Calculated properties

1. Nb4CoSi in P4/mcc, compare: mixture: RPBE V$_{0}$ (RPBE) 16.35 Å3/atom, RPBE formation energy -0.355 eV atom⁻¹